Calculated properties

M06-2X predicts that Sn<sub>2</sub>GeS<sub>6</sub> [R-3] has a calculated smallest valence-to-conduction band gap at the same k-point of 4.828 eV.
r²SCAN + SOC gives Li2Mo4O13 [P-1] a spin-orbit-induced spin splitting in the valence band of 0.00 meV, a valence-band linear Rashba/Dresselhaus spin-splitting coefficient of 0.00 eV Å, a spin splitting of the conduction band of 0.00 meV and a SOC-induced spin-splitting parameter α (conduction band) of 0.00 eV Å.
r²SCAN+U predicts that CuMnSbO6 [P42nm] has an electric field gradient V<sub>zz</sub> at Cu of 0.56 ×10²¹ V/m², a copper electric field gradient (EFG) asymmetry parameter of 0.47, a modulus of the copper nuclear quadrupole coupling e²Qq/h of 2.97 MHz, a highest NQR transition frequency for Cu of 1.54 MHz, an electric field gradient V<sub>zz</sub> at Mn of 1.09 ×10²¹ V/m² and a manganese electric field gradient (EFG) asymmetry parameter of 0.73.
GGA-PBEsol predicts that a neutral Al vacancy (site 2 of 2) in ordered Ga<sub>0.25</sub>Al<sub>0.75</sub>P<sub>0.5</sub>As<sub>0.5</sub> [Amm2] (32-atom cell, from the pure elements) has a defect formation energy of 4.3 eV.
GGA-PBEsol gives GaAuO<sub>2</sub> [R-3m] (at 5 GPa) a DOS within ~0.2 eV of E<sub>F</sub> of 0.068 states/eV per atom.
HSE predicts that ordered InAs<sub>0.25</sub>P<sub>0.75</sub> [Pm-3m] (+2% uniaxial strain along [110]) (remark: without LO-TO splitting) has an ω<sub>max</sub>(Γ) of 266 cm^-1.
r²SCAN gives Sr2Au3Al4Si [P-4m2] a mean Sr Bader volume of 18.5 Å³, a mean Au Bader volume of 34.9 Å³, a mean Al Bader volume of 10.1 Å³ and a mean Si Bader volume of 27.2 Å³.
r²SCAN gives PtIr<sub>2</sub>Fe<sub>3</sub> [P4/mmm] a net spin moment of 0.0 μB per atom.
PBEsol, with HSE06's band energies predicts that indium(III) phosphide has an acoustic scattering fraction of the p-type resistivity ρ<sub>ac</sub>/ρ (nearest 5%) of 25 %, a hole transport lifetime τ<sub>tr</sub> of 69 fs, a μ<sub>h</sub> (best axis, full matrix elements) of 220 cm2/V·s, a p-type Seebeck coefficient magnitude predicted by that model for 10¹⁸ carriers/cm³ of 440 μV K⁻¹, a hole density-of-states effective mass (HSE06 bands) of 0.87 m_e and a p-type weighted mobility of 180 cm2/V·s.
r²SCAN gives ordered YAgTe<sub>1.5</sub>Se<sub>0.5</sub> [Cm] an electronic band gap at the r2SCAN level without SOC of 0.96 eV.
GGA-PBEsol predicts that ScMnFe2C [P4/mmm] has a length of lattice vector c of 3.819 angstrom, a mass density of 6.643 g/cm³ and an average nearest-neighbor distance of 2.069 angstrom.
r²SCAN + SOC gives AgBiO2 [P21/m] a thermopower of the undoped material at 900 K assuming DOS-proportional scattering of -796 μV K⁻¹.
r²SCAN+U gives Ba4Sr4PbFe4Sn2O16Cl6 [P-4m2] a formation energy per atom of -2.4 eV per atom.
r²SCAN gives ordered Ba<sub>0.5</sub>Ca<sub>0.5</sub>IrN [P-4m2] a modulus of the calcium nuclear quadrupole coupling e²Qq/h of 0.338 MHz, a highest NQR transition frequency for Ca of 0.072 MHz, an electric field gradient V<sub>zz</sub> at N of -4.70 ×10²¹ V/m², a nitrogen electric field gradient (EFG) asymmetry parameter of 0.01, a modulus of the nitrogen nuclear quadrupole coupling e²Qq/h of 2.32 MHz and a highest NQR transition frequency for N of 1.74 MHz.
r²SCAN+rVV10 with HSE06 band edges predicts that I on Se's site in La10Se19 [P42/n] (site 2a at 0.25 0.25 0.25, in the growth that favours it most) has a formation energy (charge +1, Fermi level at VBM) of 0.33 eV and a formation energy (charge 0, Fermi level at VBM) of 1.36 eV.
r²SCAN gives In<sub>2</sub>AuNa [Cmcm] a density of states at the Fermi level of 0.31 per eV per atom.
r²SCAN+rVV10 predicts that Pnma FeB(001) on R-3c NaNO3(11-20) (remark: this method failed a lab check: work of separation) has a work of interfacial separation of 1.36 J/m^2.
r²SCAN gives the (10-1) surface plane of Mo<sub>2</sub>LiSbO<sub>8</sub> [C2/c] (terminated by 2 O over O) a direction-averaged surface stress (tensile positive) of -0.3 N/m.
r²SCAN predicts that ordered Sc<sub>0.25</sub>Al<sub>0.75</sub>N [Cm] has a heat capacity per unit mass at 300 K of 0.714 J/(g K).
GGA-PBEsol gives CsUCuSe3 [Cmcm] (+0.5% biaxial strain in the (100) plane) a DOS within ~0.4 eV of E<sub>F</sub> of 1.005 states/eV per atom, a spin polarization near the Fermi level of 98.40 %, a largest atomic spin magnetic moment of 1.885 μ_B, an energy difference ΔE with respect to the unstrained lattice of 0.309 meV atom⁻¹ and a direction-averaged in-plane stress σ<sub>ip</sub> (positive for tension) of 0.381 GPa.
r²SCAN+rVV10 with HSE06 band edges gives Ge on P's site in Sr3P4 [Fdd2] (site 16b at 0.08 0.5 1.0) an unpaired electron number in the q = +1 state of 0.00, an unpaired electron number in the q = 0 state of 1 and an unpaired electron number in the q = -1 state of 0.00.
r²SCAN predicts that Sb/BeTe(110) has an interfacial energy σ of 0.72 J/m^2.
r²SCAN predicts that GaBiO<sub>2</sub>S [P4mm] has a largest component of the Pockels tensor of 9.77 pm/V, a max. electro-optic FOM (n³r) of 154 pm/V and a largest electro-optic n³r normalised to the permittivity along the field of 7.87 pm/V.
r²SCAN+SOC predicts that the (001) surface plane of In<sub>2</sub>PdZr [Cmcm] (10.4 Å film) has a specific surface energy of 1.5 J/m^2.